compound & space group & theory & In 5p PDOS per atom integrated over occupied states & occupied In 5p band center relative to the Fermi level [eV] \\
\hline
InAu$_2$Ag$_3$ & C2/c, monoclinic & DFT-r2SCAN & 2.5 & -3.60 \\
In$_2$Pt$_8$Pd & Immm, orthorhombic & DFT-r2SCAN & 2.0 & -4.16 \\